Computed values

KHTe2O6F2 [No. 2]
functional: r2SCAN+rVV10
formation energy: -1.47 eV per atom

AlCr3 [No. 225], with the lattice vectors of Co3Al
functional: OFR2
remark: doubtful
electronic density of states near the Fermi level (within about 0.2 eV): 0.457 states/eV per atom
mean Fermi speed: 1.995 10⁵ m/s
spin polarisation near the Fermi level: -24.22 %
highest spin moment of any atom: 1.924 μB

FeF3 [Fd-3m]
functional: Boltzmann equation in r2SCAN+U
wave-like tunneling fraction of the lattice thermal conductivity at 300 K from the Boltzmann transport equation with r2SCAN+U: 12.21 %
mean fractional phonon linewidth ⟨Γ/ω⟩ at T = 300 K from r²SCAN+U: 2.7 %

CoAuF6 [P-1]
functional: r2SCAN+U+rVV10
band gap pressure coefficient: -32.0 meV/GPa
computed change in band gap per unit volumetric strain: 0.98 eV
computed dE_g^dir/d ln V: 0.84 eV
normalized volume derivative of the magnetic moment, (V/M)(dM/dV): 0.02
incompressibility K: 30.7 GPa

SrAu [Cmcm]
functional: DFT-r2SCAN
interband part of Im ε(ω) at a photon energy of 0.5 eV: 14
interband part of Im ε(ω) at a photon energy of 0.75 eV: 30
interband part of Im ε(ω) at a photon energy of 1 eV: 30
interband part of Im ε(ω) at a photon energy of 1.25 eV: 16
interband part of Im ε(ω) at a photon energy of 1.5 eV: 12
interband part of Im ε(ω) at a photon energy of 2 eV: 5.6

Al4IrSr [No. 51]
functional: DFT-r2SCAN
elastic stiffness constant C44: 66.6 GPa
elastic stiffness constant C55: 33.3 GPa
elastic stiffness constant C66: 78.4 GPa

N2S3Cl2 [No. 4], freestanding sheet, 2-layer stack
functional: rVV10
computed E_g: 0.93 eV

FeAgRb2Br6 [No. 225]
functional: r2SCAN+U+rVV10
average electron effective mass: 0.96 mₑ

Fe7Ni2 [P-3m1], (11-20) surface
functional: DFT-r2SCAN
vacuum work function: 4.81 eV

pyrite-type GeN2, uniaxial strain ε = -2% along [111]
functional: DFT-r2SCAN
average electron effective mass: 0.52 mₑ

PdMn2O6 [No. 162]
functional: r2SCAN+U+rVV10
largest local spin moment inside an integration sphere: 2.66 μB

CaTiS3O12 [No. 161]
functional: DFT-r2SCAN
static dielectric constant: 12.7